Computed values

DFT (r2SCAN) gives Y3CoC4 (P-1) an average Bader volume of Y of 14.9 Å³, an average Bader volume of Co of 15.8 Å³ and an average Bader volume of C of 13.8 Å³.
r2SCAN+rVV10 with HSE06 band edges predicts that the MgO(100) (Fm3̄m)/Al₅C₃N(0001) (P6₃/mmc) heterointerface has a valence band offset ΔEv (positive if lower in the substrate) of -2.54 eV and a conduction band offset ΔEc (positive if lower in the substrate) of 1.85 eV.
r2SCAN+D3(BJ) predicts that an atomically thin sheet of TaNbAgS₄ (P3m1) (2 monolayers) has a cleavage energy of 0.50 J m-2.
rVV10 predicts that HfFeAl₅ (P4/mmm) ((110)-plane biaxial strain: -1.2%) (remark: doubtful: the average over energy may be far from the value at the Fermi level itself, and can even change the other way) has an average DOS within approximately ±0.2 eV of the Fermi level of 0.390 states/eV per atom.
r2SCAN+U predicts that AgCr(SO4)2 (C2/m) has a calculated band gap of 2.65 eV.
r2SCAN+rVV10 predicts that Ag₂U₃S₈ (C2/m) has a first-neighbor distance r(Ag–S) of 2.58 Å and a first-neighbor distance r(U–S) of 2.58 Å.
DFT (r2SCAN) predicts that SrAuIn₂ (P2₁/m) has a ρλ product along the least favorable axis of 41.6 ×10⁻¹⁶ Ω m².
r2SCAN+SOC predicts that VNi₂Pd (I4/mmm) has an orbital magnetic moment of vanadium with spins along [110] of -0.008 Bohr magnetons, an orbital magnetic moment of palladium with spins along [110] of 0.005 Bohr magnetons and an orbital moment μL of Pd for spins parallel to the c axis of 0.002 Bohr magnetons.